{"compound": "MgHfO3", "space_group": "R-3", "method": "r2SCAN meta-GGA", "conventional cell volume (hexagonal axes, Z = 6) [Å³]": 343.8}
{"compound": "AuCs4RbP2", "space_group": "R-3m", "method": "r2SCAN meta-GGA", "unit cell volume (hexagonal axes, 24 atoms) [Å³]": 900.2}
{"compound": "K5RbBr6", "space_group": "C2/m", "method": "MACE-MPA-0+D3(BJ) (machine-learned potential)", "volume of the unit cell (Z = 2) [Å³]": 867.3, "volume per atom [Å³]": 36.14}
{"compound": "NbTi", "space_group": "Fd-3m", "method": "AM05", "volume of the unit cell (16 atoms) [Å³]": 273.6}
{"compound": "Cd2ZnTe3", "space_group": "I-4m2", "method": "vdW-DF2", "unit cell volume [Å³]": 446.3, "number of atoms in the cell": 12}
{"compound": "CrZnMg6O8", "space_group": "P4/mmm", "method": "r²SCAN+U", "cell volume [Å³]": 152.5, "number of atoms in the cell": 16}
{"compound": "ZnNa6F8", "space_group": "Fm-3m", "method": "r2SCAN meta-GGA", "unit-cell volume (Z = 4) [Å³]": 769.2}
{"compound": "SrRhIrP2", "space_group": "P3221", "method": "r2SCAN meta-GGA", "cell volume (Z = 3) [Å³]": 277.3}
{"compound": "FeIr2", "space_group": "P21/m", "method": "PET-OMat-S (machine-learned potential)", "conventional cell volume [Å³]": 78.90, "number of formula units Z": 2}
{"compound": "Ga3AlTe4", "space_group": "Pm-3m", "method": "r2SCAN meta-GGA", "unit-cell volume (8 atoms) [Å³]": 200.2}
{"compound": "Cr2WReTa4", "space_group": "Pmm2", "method": "PET-OMat-S (machine-learned potential)", "cell volume (8 atoms) [Å³]": 126.9}
{"compound": "Al2GaScO6", "space_group": "R3", "method": "MACE-MPA-0 (machine-learned potential)", "conventional cell volume (hexagonal axes) [Å³]": 293.9, "number of atoms in the cell": 30, "volume per atom [Å³]": 9.795}
{"compound": "VNbTaN3", "space_group": "P-6", "method": "PET-MAD-S 1.6 (machine-learned potential)", "cell volume [Å³]": 64.51, "number of atoms in the cell": 6}
{"compound": "InTaS2", "space_group": "P-6m2", "method": "PET-OMAD-S (machine-learned potential)", "cell volume V (4 atoms) [Å³]": 80.51}
{"compound": "SnHfGeSi3N8", "space_group": "Pm", "method": "MACE-MPA-0 (machine-learned potential)", "unit cell volume [Å³]": 177.5, "number of formula units Z": 1, "volume per atom [Å³]": 12.68}
{"compound": "Ag2Pb3", "space_group": "P-3m1", "method": "DFT (PBE)", "unit-cell volume [Å³]": 138.9, "number of atoms in the cell": 5}
{"compound": "AlFeSc2O6", "space_group": "C2/m", "method": "MACE-MPA-0 (machine-learned potential)", "unit cell volume [Å³]": 226.1, "number of formula units Z": 2, "volume per atom [Å³]": 11.31}
{"compound": "Al6P5As", "space_group": "P-4m2", "method": "PBE+D3(BJ)", "unit-cell volume (12 atoms) [Å³]": 250.3, "volume per atom [Å³]": 20.86}
{"compound": "Pt2SnV2Se10", "space_group": "Cm", "method": "rVV10", "unit-cell volume (Z = 2) [Å³]": 683.4}
{"compound": "MgYScIn", "space_group": "F-43m", "method": "AM05", "cell volume [Å³]": 380.0, "number of atoms in the cell": 16}
{"compound": "hexagonal MnPtGa", "space_group": "P63/mmc", "method": "r2SCAN meta-GGA", "conventional cell volume (Z = 2) [Å³]": 90.64}
{"compound": "Rb2AsPS4", "space_group": "P1", "method": "HSE06 hybrid DFT", "volume of the unit cell [Å³]": 259.9, "number of formula units Z": 1}
{"compound": "SnZn2PdSr", "space_group": "Imm2", "method": "r2SCAN meta-GGA", "volume of the conventional unit cell [Å³]": 219.7, "number of atoms in the cell": 10, "volume per atom [Å³]": 21.97}
{"compound": "Al2GaAs3", "space_group": "C222", "method": "r2SCAN meta-GGA", "conventional cell volume (Z = 4) [Å³]": 548.3}